Calculated properties

Crystal; Space group; Functional; Conventional cell volume [Å³]; Number of atoms in the cell
Ra3Hg; P6_3/mmc; DFT (r2SCAN); 509.4; 8